Computed values

1. TmRhGe (Pnma): r²SCAN shear modulus 63.2 GPa, Young's modulus 164 GPa, Poisson ratio 0.30, density 10.6 g/cm³, hydrostatic bulk modulus 136 GPa, universal anisotropy index 0.29
2. Mo1 Ti5 Zn4 (P4/mmm): r²SCAN shear modulus 51.6 GPa, Young's modulus 136 GPa, Poisson ratio 0.32, density 6.37 g/cm³, hydrostatic bulk modulus 124 GPa, universal anisotropy index 1.0
3. Al1 Sb1 Te1 Zn1 (R3m): r2SCAN+rVV10 shear modulus 28.7 GPa, Young's modulus 73.1 GPa, Poisson ratio 0.27, density 4.95 g/cm³, hydrostatic bulk modulus 53.9 GPa, universal anisotropy index 0.57
4. aluminum sulfide (Cc): r²SCAN shear modulus 26.4 GPa, Young's modulus 64.7 GPa, Poisson ratio 0.22, density 2.29 g/cm³, hydrostatic bulk modulus 38.1 GPa, universal anisotropy index 1.1 [experiment: Al2S3 (wurtzite, P63mc): density = 2.55 g/cm³]
5. ScTi5N4 (C2/m): r²SCAN shear modulus 139 GPa, Young's modulus 338 GPa
6. As1 La6 O12 (R3̄): r²SCAN shear modulus 45.8 GPa, Young's modulus 122 GPa, Poisson ratio 0.33, density 6.09 g/cm³, hydrostatic bulk modulus 122 GPa, universal anisotropy index 0.21
7. calcium zirconate (P4mm): r²SCAN shear modulus 23.4 GPa, Young's modulus 66.1 GPa, Poisson ratio 0.41, density 4.20 g/cm³, hydrostatic bulk modulus 117 GPa, universal anisotropy index 26 [experiment: CaZrO3 (Pnma): Young's modulus = 180 GPa (ceramic), bulk modulus = 154 GPa; CaZrO3 (perovskite type, Pnma): density = 4.621 g/cm³ (X-ray cell volume)]
8. Ba1 Ir1 Mn1 P2 (I4̄m2): r²SCAN shear modulus 36.6 GPa, Young's modulus 94.0 GPa, Poisson ratio 0.28, density 7.43 g/cm³, hydrostatic bulk modulus 72.6 GPa, universal anisotropy index 0.52